Simulation summary

| formula | symmetry | functional | volume of the unit cell (Z = 2) [Å³] |
|---|---|---|---|
| Li8Ag | I4/mmm | AM05 | 325.4 |